Computed values

* RhAuSn2 (P-3m1): r2SCAN conventional cell volume 82.60 Å³, number of formula units Z 1
* Co2SiO4 (Fd-3m): r²SCAN+U conventional cell volume 541.5 Å³, number of atoms in the cell 56
* Sn6SiC5 (Cm): PBEsol conventional cell volume (Z = 2) 435.4 Å³, volume per atom 18.14 Å³
* Ni2CuZn2Ga (P4/mmm): r2SCAN conventional cell volume 71.94 Å³, number of atoms in the cell 6
* alpha-MnSe: HSE06 conventional cell volume 162.6 Å³, number of atoms in the cell 8
* Ge5Si3 (R3m): GFN1-xTB (tight binding) conventional cell volume (hexagonal axes) 563.2 Å³, number of formula units Z 3
* Hf2CS MAX phase: r2SCAN conventional cell volume 118.7 Å³, number of atoms in the cell 8
* hexagonal InGaO3: HSE06 conventional cell volume 114.8 Å³, number of formula units Z 2
* WZrTi2Si8 (Amm2): PBEsol conventional cell volume (Z = 2) 347.4 Å³
* Sm2Te3 (Pnma): r2SCAN conventional cell volume (Z = 4) 641.0 Å³
* WO3 (Pm-3m): PBE conventional cell volume (Z = 1) 56.36 Å³
* CdSnGe2P3As (P1): PBEsol conventional cell volume 177.5 Å³, number of formula units Z 1